Calculated properties

r²SCAN predicts that Co7Pt24Si (Pm-3m) has a volume of the conventional unit cell of 464.3 Å³, a number of atoms in the cell of 32 and a volume per atom of 14.51 Å³. optB88-vdW predicts that SnSi (P21) has a volume of the conventional unit cell (12 atoms) of 299.4 Å³ and a volume per atom of 24.95 Å³. r²SCAN gives MgO2Zn (P-4m2) a volume of the conventional unit cell of 47.27 Å³, a number of formula units Z of 1 and a volume per atom of 11.82 Å³. PBEsol predicts that Sc2Se3 (Fddd) has a volume of the conventional unit cell of 1854 Å³, a number of atoms in the cell of 80 and a volume per atom of 23.17 Å³. vdW-DF-cx predicts that BiNa2Tl (Pmmn) has a volume of the conventional unit cell of 228.1 Å³ and a number of atoms in the cell of 8. r²SCAN predicts that Fe2Ga2Ge3 (C222) has a volume of the conventional unit cell (Z = 22) of 2750 Å³. r²SCAN gives CNi3 (Pnma) a volume of the conventional unit cell (Z = 4) of 145.7 Å³. r²SCAN predicts that Ir2LiSi (Fm-3m) has a volume of the conventional unit cell (Z = 4) of 192.0 Å³. r²SCAN gives Mo3Nb2O14 (Pmn21) a volume of the conventional unit cell of 537.7 Å³ and a number of formula units Z of 2. PBE gives galena (PbS) a volume of the conventional unit cell (8 atoms) of 216.3 Å³. LDA predicts that InMgPdRu (F-43m) has a volume of the conventional unit cell of 244.0 Å³, a number of formula units Z of 4 and a volume per atom of 15.25 Å³. HSE06 gives BaSr3In4P4 (I4mm) a volume of the conventional unit cell of 725.9 Å³ and a number of formula units Z of 2.